First-principles data

formula & space group & case & functional & remark & surface electron affinity (EA) [eV] & observed \\
\hline
Sr2UCu2S5 (010) surface & C2/m & 7.8 Å thick & r2SCAN & - & 3.92 & - \\
potassium monophosphide (001) surface & P2_12_12_1 & outermost layer K, subsurface P, from the bulk band edges & HSE06 & The ionisation energy lies outside the usual range, so it may be wrong & 0.00 & - \\
Na3Th(PO4)(P2O7) & P-1 & (010)-oriented surface, outermost layer O, subsurface half a plane of Na and O, from the bulk band edges & HSE06 & - & 0.85 & - \\
Ba3SrMo4O16 (011) surface & P1 & outermost layer 2 O, subsurface 2 O and BaSrMo2, from the bulk band edges & HSE06 & - & 2.74 & - \\
příbramite (copper antimony diselenide) & Pnma & (100)-oriented surface, outermost layer 2 Se, subsurface Sb, from the bulk band edges & HSE06 & - & 4.19 & CuSbSe2 (Pnma): surface electron affinity = 3.84 eV (hydrazine solution-processed film, from valence band edge plus gap) \\
MgMo3S4 (100) surface & P-1 & outermost layer Mg, subsurface S, from the bulk band edges & r2SCAN & - & 3.41 & - \\
Cu4NiSi2S7 (-111) surface & P1 & outermost layer S, subsurface Cu and S, from the bulk band edges & HSE06 & - & 5.44 & - \\
Ga2Al3N5 (100) surface & C2/m & 9.8 Å thick & LDA & - & 3.11 & - \\
Ge5Si & P21/m & (010) surface, 8.0 Å film, hydrogen-capped & r2SCAN+SOC & - & 3.13 & - \\
Cu2ZnO4 (311) surface & Fd-3m & outermost layer 2 O (out of 3 O), subsurface O, from the bulk band edges & HSE06 & - & 5.05 & - \\
BiAs3S6 (001) surface & P2_1/m & outermost layer S, subsurface As and S, from the bulk band edges & HSE06 & - & 4.18 & - \\
HgSnS & P3m1 & (11-20) surface, 3.9 Å film & r2SCAN & - & 3.63 & - \\
CdZnSe2 (11-20) surface & R3m & outermost layer CdZnSe2, subsurface CdZnSe2, from the bulk band edges & r2SCAN+rVV10 & - & 4.60 & - \\
Sr2MgBiSb & Cmc21 & (130) surface, ending in Sr over Mg, from the bulk band edges & HSE06 & - & 2.07 & - \\
K2NaCrH6 (110) surface & Fm-3m & 11.4 Å thick & r2SCAN & - & 2.18 & - \\
Gd4Al4O11 (100) surface & Pm & outermost layer 2 O, subsurface Gd2Al2, from the bulk band edges & r2SCAN & - & 2.42 & - \\